First-principles data

Within r2SCAN, Al3C [P1] is found to have a conventional cell volume of 1108 Å³ and a number of atoms in the cell of 80.
Cd3Te3O10 [P2_1] was studied in MACE-MPA-0+D3(BJ) (machine-learned potential), where its conventional cell volume (Z = 2) equals 473.7 Å³.
chalcopyrite AgAlSe2 was studied in PBEsol, where its conventional cell volume (16 atoms) equals 385.5 Å³ and its volume per atom equals 24.10 Å³.
NdHfAl2 [R-3m] was studied in r2SCAN, where its conventional cell volume (hexagonal axes) equals 5239 Å³, its number of atoms in the cell equals 240 and its volume per atom equals 21.83 Å³.
CsRbPb2Cl6 [Pmn2_1] was studied in PBEsol, where its conventional cell volume equals 628.7 Å³, its number of formula units Z equals 2 and its volume per atom equals 31.43 Å³.
Within LDA, NiVGe [I4/mmm] is found to have a conventional cell volume (12 atoms) of 152.2 Å³.
Within HSE06, marcasite RuP2 is found to have a conventional cell volume of 85.62 Å³ and a number of formula units Z of 2.
PdTe2 [P-3m1] was studied in r2SCAN, where its conventional cell volume equals 75.05 Å³ and its number of formula units Z equals 1.
Ba2GeS2Se2 [P21/m] was studied in r2SCAN, where its conventional cell volume (14 atoms) equals 416.2 Å³.
TiMoTaC3 [C2/c] was studied in PBEsol, where its conventional cell volume equals 247.9 Å³ and its number of formula units Z equals 4.
LiTiRhPb [F-43m] was studied in rev-vdW-DF2, where its conventional cell volume equals 257.4 Å³ and its number of formula units Z equals 4.
BaO4 [C2/c] was studied in r2SCAN, where its conventional cell volume equals 280.8 Å³ and its number of formula units Z equals 4.